Calculated properties

1. LaGa2 (P6/mmm): r2SCAN total spin moment 0.00 μB/formula unit
2. WRuCo4 (F-43m): PBEsol (remark: doubtful; another spin order may be lower) total magnetic moment 3.99 μB per formula unit
3. MnPd2 (C2/m): r2SCAN magnetic moment per formula unit 0.00 μB
4. Cs2TcO4 (Pnma): r2SCAN total magnetic moment 0.00 μB per formula unit
5. Co5PdAl6 (Cmmm): MS-B86bl (remark: another spin order may be lower) total magnetic moment 2.11 μB per formula unit
6. TlCr(SO4)2 (C2/m): r2SCAN+U (remark: the magnetic order is undecided) total magnetic moment 3.0 μB/formula unit
7. RbMgRu4AlAs3 (I4/mmm): r2SCAN total magnetic moment 0.00 μB per formula unit
8. K2AgRhCl6 (P2_1/c): HSEsol net magnetic moment per f.u. 0.00 Bohr magnetons
9. Sr2TiRuO6 (P4/mmm): r2SCAN total magnetic moment 2.0 μB per formula unit
10. BaFe6As4O20 (Pm): r2SCAN+U (remark: the magnetic order is undecided) net magnetic moment 10.00 μB/formula unit
11. BiGaO2(CO3) (Pnma): r2SCAN+rVV10 magnetic moment 0.00 μB per formula unit
12. Cd4TeSe3 (P-43m): r2SCAN+rVV10 total spin moment 0.00 μB per formula unit
13. ScVBr6 (P-31m): rVV10 (remark: another spin order may be lower) total magnetic moment 2.0 μB per formula unit
14. U2Zr3Sn4 (P6_3/mcm): r2SCAN net magnetic moment 0.00 μB/formula unit
15. Mg2AuAl3 (P6_3/mmc): PBEsol total spin moment 0.00 μB per formula unit
16. Ta2S5 (C2/m): r2SCAN net magnetic moment 0.00 μB/formula unit